First-principles data

## ordered Zr1.5Ti0.5BiSb (P3m1, no. 156)
r2SCAN+SOC results
ΔEf: -0.55 eV per atom

## CdPt5Ge (P4/mmm, no. 123)
r2SCAN results
Pt 5d contribution to N(EF) in states per eV per Pt atom: 0.62
Cd 4d contribution to N(EF) in states per eV per Cd atom: 0.027
Ge 4s contribution to N(EF) in states per eV per Ge atom: 0.065
Ge 4p contribution to N(EF) in states per eV per Ge atom: 0.37